Task: estimate the AM05 result for Cu2GeSSeTe (P21, No. 4) (remark: doubtful: the gap is so narrow that the bands may be crossed or inverted).
Answer: calculated band gap 0.14 eV

Task: estimate the PBEsol+DMFT result for Ca3PdGa3Sn2 (P-62m).
Answer: calculated band gap 0.00 eV